First-principles data

Calculations on fcc argon [Fm$\bar{3}$m, #225] with rVV10 yield a unit cell volume (4 atoms) of 138.1 Å³.

Calculations on MgSO$_{3}$·5H$_{2}$O [P1, #1] with r2SCAN+rVV10 yield a unit cell volume of 171.8 Å³ and a number of atoms in the cell of 20.

Calculations on caesium hexafluorocobaltate(IV) [Fm$\bar{3}$m, #225] with PET-OMat-S (machine-learned potential) yield a unit cell volume (36 atoms) of 750.2 Å³ and a volume per atom of 20.84 Å³.

Calculations on SrNi2Zn3 [Cmcm] with r2SCAN yield a unit cell volume of 404.4 Å³, a number of formula units Z of 4 and a volume per atom of 16.85 Å³.

With PBEsol, we obtain for B$_{4}$NP$_{2}$As [Pmm2, #25] a unit cell volume of 84.09 Å³ and a number of atoms in the cell of 8.

Calculations on CuScSnTe$_{3}$ [Cmcm, #63] with r2SCAN+rVV10 yield a unit cell volume of 629.0 Å³, a number of formula units Z of 4 and a volume per atom of 26.21 Å³.

With r2SCAN, we obtain for rock-salt yttrium(III) nitride a unit cell volume (Z = 4) of 117.4 Å³.

Calculations on cubic SnTiO$_{3}$ with PBE yield a unit cell volume of 61.83 Å³ and a number of formula units Z of 1.